{"formula": "SnIrS4", "sg": "C2/m", "xc": "r²SCAN+rVV10", "states at the Fermi level [per eV per atom]": 0.80}
{"formula": "BaGa2Si2", "sg": "Pnma", "xc": "DFT-r2SCAN", "states at the Fermi level [per eV per atom]": 0.11}
{"formula": "Zr3Fe2Co", "sg": "Cmmm", "xc": "DFT-r2SCAN", "states at the Fermi level [per eV per atom]": 0.65}
{"formula": "Fe2Ni6Au", "sg": "C2/m", "xc": "DFT-r2SCAN", "states at the Fermi level [per eV per atom]": 0.75}
{"formula": "NiPd", "sg": "Pmma", "xc": "DFT-r2SCAN", "states at the Fermi level [per eV per atom]": 0.87}
{"formula": "MnRh3Zn3", "sg": "R-3m", "xc": "DFT-r2SCAN", "states at the Fermi level [per eV per atom]": 0.35}
{"formula": "RhCuZn2", "sg": "P4/mmm", "xc": "DFT-r2SCAN", "states at the Fermi level [per eV per atom]": 0.20}
{"formula": "Ni7AlSn2As2", "sg": "I4/mmm", "xc": "DFT-r2SCAN", "states at the Fermi level [per eV per atom]": 0.39}